Mg2GaSbO6 (space group R3) by r²SCAN → bulk modulus B0 170 GPa